Calculated properties

Task: estimate the r²SCAN result for K₂VO₂(PO₄) (P2₁/c, #14).
Answer: heat capacity C_v at 50 K 49 J/(mol K), heat capacity C_v at 100 K 96 J/(mol K), heat capacity C_v at 200 K 149 J/(mol K), heat capacity C_v at 298 K 179 J/(mol K), heat capacity C_v at 600 K 222 J/(mol K) and heat capacity C_v at 1000 K 238 J/(mol K)

Task: estimate the r²SCAN result for RbEu(SO4)2 (C2/c).
Answer: heat capacity C_v at 50 K 54 J/(mol K), heat capacity C_v at 100 K 107 J/(mol K), heat capacity C_v at 200 K 164 J/(mol K), heat capacity C_v at 298 K 202 J/(mol K), heat capacity C_v at 600 K 259 J/(mol K) and heat capacity C_v at 1000 K 282 J/(mol K)

Task: estimate the r²SCAN result for FeCo₃Ga₂ (P4/mmm, #123).
Answer: heat capacity C_v at 50 K 21.6 J/(mol K), heat capacity C_v at 100 K 76.8 J/(mol K), heat capacity C_v at 200 K 124.2 J/(mol K), heat capacity C_v at 298 K 137.4 J/(mol K), heat capacity C_v at 600 K 146.4 J/(mol K) and heat capacity C_v at 1000 K 148.2 J/(mol K)

Q: What does r²SCAN give for Bi4Ge3O12 (I-43d)?
A: The heat capacity C_v at 50 K is 93 J/(mol K), the heat capacity C_v at 100 K is 192 J/(mol K), the heat capacity C_v at 200 K is 308 J/(mol K), the heat capacity C_v at 298 K is 369 J/(mol K), the heat capacity C_v at 600 K is 439 J/(mol K) and the heat capacity C_v at 1000 K is 460 J/(mol K).
Measurements on it find a heat capacity of 374 J/(mol K) (eulytine, single crystal, 300 K).

Q: What does r²SCAN give for triclinic magnesium pyrovanadate (Mg2V2O7)?
A: The heat capacity C_v at 50 K is 24 J/(mol K), the heat capacity C_v at 100 K is 76 J/(mol K), the heat capacity C_v at 200 K is 155 J/(mol K), the heat capacity C_v at 298 K is 197 J/(mol K), the heat capacity C_v at 600 K is 248 J/(mol K) and the heat capacity C_v at 1000 K is 264 J/(mol K).
Experiment gives it a heat capacity of 203.47 J/(mol K) (triclinic, 298 K).

Q: What does r2SCAN+U give for Ca₂MnO₃ (Immm, #71)?
A: The heat capacity C_v at 50 K is 15.0 J/(mol K), the heat capacity C_v at 100 K is 54.0 J/(mol K), the heat capacity C_v at 200 K is 105.6 J/(mol K), the heat capacity C_v at 298 K is 126.0 J/(mol K), the heat capacity C_v at 600 K is 143.4 J/(mol K) and the heat capacity C_v at 1000 K is 147.0 J/(mol K).

Task: estimate the r²SCAN result for Zr3TaC4 (Cmmm).
Answer: heat capacity C_v at 50 K 17.6 J/(mol K), heat capacity C_v at 100 K 56.8 J/(mol K), heat capacity C_v at 200 K 115.2 J/(mol K), heat capacity C_v at 298 K 148.8 J/(mol K), heat capacity C_v at 600 K 184.0 J/(mol K) and heat capacity C_v at 1000 K 193.6 J/(mol K)

Task: estimate the r²SCAN result for Nb₂Ir₂GaSb (I4̄2d, #122).
Answer: heat capacity C_v at 50 K 35.4 J/(mol K), heat capacity C_v at 100 K 91.8 J/(mol K), heat capacity C_v at 200 K 130.8 J/(mol K), heat capacity C_v at 298 K 140.4 J/(mol K), heat capacity C_v at 600 K 147.6 J/(mol K) and heat capacity C_v at 1000 K 148.8 J/(mol K)

Q: What does r2SCAN+rVV10 give for CsLiCl2 (C2/c)?
A: The heat capacity C_v at 50 K is 43.2 J/(mol K), the heat capacity C_v at 100 K is 66.0 J/(mol K), the heat capacity C_v at 200 K is 85.2 J/(mol K), the heat capacity C_v at 298 K is 92.0 J/(mol K), the heat capacity C_v at 600 K is 97.6 J/(mol K) and the heat capacity C_v at 1000 K is 98.8 J/(mol K).

Task: estimate the r²SCAN result for Zr₅Al₃N (P6₃/mcm, #193).
Answer: heat capacity C_v at 50 K 44.1 J/(mol K), heat capacity C_v at 100 K 112.5 J/(mol K), heat capacity C_v at 200 K 178.2 J/(mol K), heat capacity C_v at 298 K 200.7 J/(mol K), heat capacity C_v at 600 K 217.8 J/(mol K) and heat capacity C_v at 1000 K 222.3 J/(mol K)

Q: What does r²SCAN give for beta-calcium orthosilicate (Ca2SiO4)?
A: The heat capacity C_v at 50 K is 15.4 J/(mol K), the heat capacity C_v at 100 K is 53.2 J/(mol K), the heat capacity C_v at 200 K is 101.5 J/(mol K), the heat capacity C_v at 298 K is 126.7 J/(mol K), the heat capacity C_v at 600 K is 157.5 J/(mol K) and the heat capacity C_v at 1000 K is 168.0 J/(mol K).
As measured, Ca2SiO4 (P21/c) has a heat capacity of 128.6 J/(mol K) (β (larnite), 298.15 K).

Q: What does r²SCAN give for silver tetrafluoroaurate (AgAuF4) (I4/mcm, #140)?
A: The heat capacity C_v at 50 K is 46.2 J/(mol K), the heat capacity C_v at 100 K is 82.2 J/(mol K), the heat capacity C_v at 200 K is 115.8 J/(mol K), the heat capacity C_v at 298 K is 130.2 J/(mol K), the heat capacity C_v at 600 K is 144.0 J/(mol K) and the heat capacity C_v at 1000 K is 147.6 J/(mol K).

Task: estimate the r2SCAN+rVV10 result for CaIn₂As₂ (R3̄m, #166).
Answer: heat capacity C_v at 50 K 46.0 J/(mol K), heat capacity C_v at 100 K 89.0 J/(mol K), heat capacity C_v at 200 K 113.5 J/(mol K), heat capacity C_v at 298 K 119.5 J/(mol K), heat capacity C_v at 600 K 123.5 J/(mol K) and heat capacity C_v at 1000 K 124.0 J/(mol K)

Q: What does r²SCAN give for PdAlCrO6 (P42nm)?
A: The heat capacity C_v at 50 K is 7.2 J/(mol K), the heat capacity C_v at 100 K is 39.6 J/(mol K), the heat capacity C_v at 200 K is 109.8 J/(mol K), the heat capacity C_v at 298 K is 153.9 J/(mol K), the heat capacity C_v at 600 K is 202.5 J/(mol K) and the heat capacity C_v at 1000 K is 216.0 J/(mol K).

Q: What does r2SCAN+U give for CaCoTeO₆ (C2, #5)?
A: The heat capacity C_v at 50 K is 18.0 J/(mol K), the heat capacity C_v at 100 K is 56.7 J/(mol K), the heat capacity C_v at 200 K is 120.6 J/(mol K), the heat capacity C_v at 298 K is 161.1 J/(mol K), the heat capacity C_v at 600 K is 204.3 J/(mol K) and the heat capacity C_v at 1000 K is 216.9 J/(mol K).

Task: estimate the r²SCAN result for Cu₄CdZnSn₂S₈ (P4̄2m, #111).
Answer: heat capacity C_v at 50 K 120 J/(mol K), heat capacity C_v at 100 K 227 J/(mol K), heat capacity C_v at 200 K 331 J/(mol K), heat capacity C_v at 298 K 365 J/(mol K), heat capacity C_v at 600 K 390 J/(mol K) and heat capacity C_v at 1000 K 395 J/(mol K)

Task: estimate the r2SCAN+rVV10 result for Rb₃BP₂ (C2/c, #15).
Answer: heat capacity C_v at 50 K 72.6 J/(mol K), heat capacity C_v at 100 K 103.8 J/(mol K), heat capacity C_v at 200 K 124.8 J/(mol K), heat capacity C_v at 298 K 133.2 J/(mol K), heat capacity C_v at 600 K 143.4 J/(mol K) and heat capacity C_v at 1000 K 147.0 J/(mol K)

Q: What does r²SCAN give for AgBi2O4 (P4/ncc)?
A: The heat capacity C_v at 50 K is 43.4 J/(mol K), the heat capacity C_v at 100 K is 79.8 J/(mol K), the heat capacity C_v at 200 K is 126.0 J/(mol K), the heat capacity C_v at 298 K is 147.7 J/(mol K), the heat capacity C_v at 600 K is 166.6 J/(mol K) and the heat capacity C_v at 1000 K is 171.5 J/(mol K).

Task: estimate the r²SCAN result for AgBF4 (Pnma).
Answer: heat capacity C_v at 50 K 44.4 J/(mol K), heat capacity C_v at 100 K 67.2 J/(mol K), heat capacity C_v at 200 K 92.4 J/(mol K), heat capacity C_v at 298 K 108.6 J/(mol K), heat capacity C_v at 600 K 133.2 J/(mol K) and heat capacity C_v at 1000 K 142.8 J/(mol K)

Q: What does r²SCAN give for TaW3 (P2/m)?
A: The heat capacity C_v at 50 K is 23.6 J/(mol K), the heat capacity C_v at 100 K is 64.4 J/(mol K), the heat capacity C_v at 200 K is 88.8 J/(mol K), the heat capacity C_v at 298 K is 94.4 J/(mol K), the heat capacity C_v at 600 K is 98.4 J/(mol K) and the heat capacity C_v at 1000 K is 99.2 J/(mol K).

Q: What does r²SCAN give for Ba₃Sr₉Al₄O₁₆F₄ (P422, #89)?
A: The heat capacity C_v at 50 K is 151 J/(mol K), the heat capacity C_v at 100 K is 385 J/(mol K), the heat capacity C_v at 200 K is 626 J/(mol K), the heat capacity C_v at 298 K is 738 J/(mol K), the heat capacity C_v at 600 K is 850 J/(mol K) and the heat capacity C_v at 1000 K is 878 J/(mol K).

Task: estimate the r²SCAN result for Sc₂MoO₆ (P4₂/mnm, #136).
Answer: heat capacity C_v at 50 K 18.0 J/(mol K), heat capacity C_v at 100 K 61.2 J/(mol K), heat capacity C_v at 200 K 131.4 J/(mol K), heat capacity C_v at 298 K 169.2 J/(mol K), heat capacity C_v at 600 K 207.0 J/(mol K) and heat capacity C_v at 1000 K 217.8 J/(mol K)

Q: What does r2SCAN+U give for FrNiCoF₆ (Imma, #74)?
A: The heat capacity C_v at 50 K is 53.1 J/(mol K), the heat capacity C_v at 100 K is 106.2 J/(mol K), the heat capacity C_v at 200 K is 167.4 J/(mol K), the heat capacity C_v at 298 K is 193.5 J/(mol K), the heat capacity C_v at 600 K is 216.0 J/(mol K) and the heat capacity C_v at 1000 K is 221.4 J/(mol K).

Task: estimate the r²SCAN result for palladium(II) diphosphate (Pd2P2O7) (C2/c, #15).
Answer: heat capacity C_v at 50 K 31 J/(mol K), heat capacity C_v at 100 K 75 J/(mol K), heat capacity C_v at 200 K 138 J/(mol K), heat capacity C_v at 298 K 179 J/(mol K), heat capacity C_v at 600 K 238 J/(mol K) and heat capacity C_v at 1000 K 258 J/(mol K)